[r²SCAN + SOC] rock-salt sodium hydride, n-type carriers: Seebeck coefficient at 300 K and a carrier concentration of 1e+18 cm⁻³ = -549 μV/K, Seebeck coefficient at 300 K and a carrier concentration of 1e+19 cm⁻³ = -352 μV/K, Seebeck coefficient at 300 K and a carrier concentration of 1e+20 cm⁻³ = -167 μV/K, Seebeck coefficient at 300 K and a carrier concentration of 1e+21 cm⁻³ = -46 μV/K
[HSE06 + SOC] calcium dioxide [Immm, no. 71], n-type carriers: Seebeck coefficient at 300 K and a carrier concentration of 1e+18 cm⁻³ = -556 μV/K, Seebeck coefficient at 300 K and a carrier concentration of 1e+19 cm⁻³ = -359 μV/K, Seebeck coefficient at 300 K and a carrier concentration of 1e+20 cm⁻³ = -174 μV/K, Seebeck coefficient at 300 K and a carrier concentration of 1e+21 cm⁻³ = -59 μV/K
[r²SCAN + SOC] BaNi2P4 [Immm, no. 71], n-type carriers (remark: The undoped crystal's own electrons and holes change the coefficient by 10 μV/K or more up to 10²¹ per cm³ at 300 K, up to 10²¹ at 600 K and up to 10²¹ at 900 K, and the second set's often at heavier doping and lower temperature too. Those values, of which some even have their sign reversed, hang on the overlap, and on giving electrons and holes the same relaxation time. r2SCAN can close a real gap. HSE06 gives these bands no gap): Seebeck coefficient at 300 K and a carrier concentration of 1e+18 cm⁻³ = 6 μV/K, Seebeck coefficient at 300 K and a carrier concentration of 1e+19 cm⁻³ = 6 μV/K, Seebeck coefficient at 300 K and a carrier concentration of 1e+20 cm⁻³ = 6 μV/K, Seebeck coefficient at 300 K and a carrier concentration of 1e+21 cm⁻³ = 6 μV/K
[HSE06 + SOC] MoCoB [Pnma, no. 62], free holes: Seebeck coefficient at 300 K and a carrier concentration of 1e+18 cm⁻³ = 1 μV/K, Seebeck coefficient at 300 K and a carrier concentration of 1e+19 cm⁻³ = 1 μV/K, Seebeck coefficient at 300 K and a carrier concentration of 1e+20 cm⁻³ = 3 μV/K, Seebeck coefficient at 300 K and a carrier concentration of 1e+21 cm⁻³ = 14 μV/K
[HSE06 + SOC] divanadium pentoxide [Cc, no. 9], free holes: Seebeck coefficient at 300 K and a carrier concentration of 1e+18 cm⁻³ = 673 μV/K, Seebeck coefficient at 300 K and a carrier concentration of 1e+19 cm⁻³ = 475 μV/K, Seebeck coefficient at 300 K and a carrier concentration of 1e+20 cm⁻³ = 280 μV/K, Seebeck coefficient at 300 K and a carrier concentration of 1e+21 cm⁻³ = 108 μV/K
[r²SCAN + SOC] LaSiBO5 stillwellite [P3_1, no. 144], n-type carriers (remark: The electrons are so heavy that they may hop rather than move in bands, which the calculation assumes): Seebeck coefficient at 300 K and a carrier concentration of 1e+18 cm⁻³ = -856 μV/K, Seebeck coefficient at 300 K and a carrier concentration of 1e+19 cm⁻³ = -657 μV/K, Seebeck coefficient at 300 K and a carrier concentration of 1e+20 cm⁻³ = -459 μV/K, Seebeck coefficient at 300 K and a carrier concentration of 1e+21 cm⁻³ = -261 μV/K
[r²SCAN + SOC] Y3O3S [R-3, no. 148], n-type carriers (remark: The undoped crystal's own electrons and holes change the coefficient by 10 μV/K or more up to 10¹⁸ per cm³ at 900 K, and the second set's often at heavier doping and lower temperature too. Those values hang on the gap, and on giving electrons and holes the same relaxation time. r2SCAN usually makes a gap too narrow. HSE06 gives these bands a gap of 1.39 eV): Seebeck coefficient at 300 K and a carrier concentration of 1e+18 cm⁻³ = -452 μV/K, Seebeck coefficient at 300 K and a carrier concentration of 1e+19 cm⁻³ = -263 μV/K, Seebeck coefficient at 300 K and a carrier concentration of 1e+20 cm⁻³ = -124 μV/K, Seebeck coefficient at 300 K and a carrier concentration of 1e+21 cm⁻³ = -34 μV/K
[HSE06 + SOC] Ag2HgSnTeS3 [Cm, no. 8], n-type carriers: Seebeck coefficient at 300 K and a carrier concentration of 1e+18 cm⁻³ = -229 μV/K, Seebeck coefficient at 300 K and a carrier concentration of 1e+19 cm⁻³ = -81 μV/K, Seebeck coefficient at 300 K and a carrier concentration of 1e+20 cm⁻³ = -24 μV/K
[r²SCAN + SOC] K2Au2SnS4 [P-1, no. 2], free holes: Seebeck coefficient at 300 K and a carrier concentration of 1e+18 cm⁻³ = 533 μV/K, Seebeck coefficient at 300 K and a carrier concentration of 1e+19 cm⁻³ = 336 μV/K, Seebeck coefficient at 300 K and a carrier concentration of 1e+20 cm⁻³ = 154 μV/K, Seebeck coefficient at 300 K and a carrier concentration of 1e+21 cm⁻³ = 29 μV/K
[r²SCAN + SOC] BiInO2 [P6_3/mmc, no. 194], n-type carriers (remark: The undoped crystal's own electrons and holes change the coefficient by 10 μV/K or more up to 10²¹ per cm³ at 300 K, up to 10²¹ at 600 K and up to 10²¹ at 900 K, and the second set's often at heavier doping and lower temperature too. Those values, of which some even have their sign reversed, hang on the overlap, and on giving electrons and holes the same relaxation time. r2SCAN can close a real gap): Seebeck coefficient at 300 K and a carrier concentration of 1e+18 cm⁻³ = 0 μV/K, Seebeck coefficient at 300 K and a carrier concentration of 1e+19 cm⁻³ = 0 μV/K, Seebeck coefficient at 300 K and a carrier concentration of 1e+20 cm⁻³ = 1 μV/K, Seebeck coefficient at 300 K and a carrier concentration of 1e+21 cm⁻³ = 2 μV/K
[r²SCAN + SOC] La2MgSnO6 [R-3], holes: Seebeck coefficient at 300 K and a carrier concentration of 1e+18 cm⁻³ = 764 μV/K, Seebeck coefficient at 300 K and a carrier concentration of 1e+19 cm⁻³ = 565 μV/K, Seebeck coefficient at 300 K and a carrier concentration of 1e+20 cm⁻³ = 368 μV/K, Seebeck coefficient at 300 K and a carrier concentration of 1e+21 cm⁻³ = 173 μV/K
[r²SCAN + SOC] Sr8Cu3In4N5 [Immm, no. 71], n-type carriers (remark: The undoped crystal's own electrons and holes change the coefficient by 10 μV/K or more up to 10²¹ per cm³ at 300 K, up to 10²¹ at 600 K and up to 10²¹ at 900 K, and the second set's often at heavier doping and lower temperature too. Those values, of which some even have their sign reversed, hang on the overlap, and on giving electrons and holes the same relaxation time. r2SCAN can close a real gap): Seebeck coefficient at 300 K and a carrier concentration of 1e+18 cm⁻³ = -8 μV/K, Seebeck coefficient at 300 K and a carrier concentration of 1e+19 cm⁻³ = -9 μV/K, Seebeck coefficient at 300 K and a carrier concentration of 1e+20 cm⁻³ = -11 μV/K, Seebeck coefficient at 300 K and a carrier concentration of 1e+21 cm⁻³ = 14 μV/K